DFT results

- Ag2 Li2 Si1 Te4 (I-42m, No. 121): r²SCAN mass density 5.21 g/cm^3, energy above the convex hull of competing phases 84 meV atom⁻¹, cohesive energy 2.90 eV/atom
- ordered Na0.5Li0.5CrS2 (Imma, No. 74): r²SCAN mass density 3.25 g/cm^3, energy above the convex hull of competing phases 32 meV atom⁻¹, cohesive energy 3.93 eV/atom
- B1 Na1 S2 Ta2 (P-3m1, No. 164): r²SCAN mass density 8.02 g/cm^3, energy above the convex hull of competing phases 49 meV atom⁻¹, cohesive energy 6.01 eV/atom, DOS at EF 0.23 per eV per atom
- ThRu3B2 (P6/mmm): r²SCAN mass density 11.41 g/cm^3, cohesive energy 6.75 eV/atom, DOS at EF 0.64 per eV per atom
- La3 N1 Ni1 (Pnma, No. 62): r²SCAN mass density 6.86 g/cm^3, energy above the convex hull of competing phases 1 meV atom⁻¹, cohesive energy 4.99 eV/atom, DOS at EF 0.75 per eV per atom
- Cr2 Fe2 O9 (R-3, No. 148): r2SCAN+U mass density 2.55 g/cm^3
- Ca1 F6 Sn1 (R-3, No. 148): r2SCAN+rVV10 mass density 3.78 g/cm^3, energy above the convex hull of competing phases -71 meV atom⁻¹, cohesive energy 4.73 eV/atom
- H3 Mn1 O3 (P212121, No. 19): r2SCAN+U+rVV10 mass density 3.33 g/cm^3, energy above the convex hull of competing phases -1 meV atom⁻¹
- Bi1 Hg1 Na1 (F-43m, No. 216): r²SCAN mass density 8.28 g/cm^3, energy above the convex hull of competing phases -16 meV atom⁻¹, cohesive energy 1.56 eV/atom, DOS at EF 0.13 per eV per atom
- RbEuBi (P4/nmm): r2SCAN+rVV10 mass density 5.52 g/cm^3, energy above the convex hull of competing phases 12 meV atom⁻¹, cohesive energy 2.74 eV/atom
- As2 Mo1 (C2/m, No. 12): r²SCAN mass density 8.02 g/cm^3, energy above the convex hull of competing phases -18 meV atom⁻¹, cohesive energy 4.06 eV/atom, DOS at EF 0.32 per eV per atom
- Al1 S4 Si1 (C2/m, No. 12): r²SCAN mass density 2.28 g/cm^3, energy above the convex hull of competing phases 83 meV atom⁻¹, cohesive energy 4.16 eV/atom
- Tc1 Zr2 (I4/mmm, No. 139): r²SCAN mass density 7.84 g/cm^3, energy above the convex hull of competing phases 16 meV atom⁻¹, cohesive energy 6.17 eV/atom, DOS at EF 0.59 per eV per atom
- Ca1 H1 Sn1 (P4/nmm, No. 129): r²SCAN mass density 4.37 g/cm^3, cohesive energy 3.16 eV/atom, DOS at EF 0.162 per eV per atom
- As2 Nb1 (C2/m, No. 12): r2SCAN+rVV10 mass density 7.44 g/cm^3, energy above the convex hull of competing phases -90 meV atom⁻¹, cohesive energy 4.93 eV/atom, DOS at EF 0.07 per eV per atom; vs experiment: density = 7.41 g/cm³ (monoclinic)
- O2 Se1 (P212121, No. 19): r2SCAN+rVV10 mass density 4.26 g/cm^3, cohesive energy 3.53 eV/atom; vs experiment: O2 Se1 (selenolite, tetragonal, P42/mbc): density = 4.161 g/cm³ (299 K, X-ray diffraction)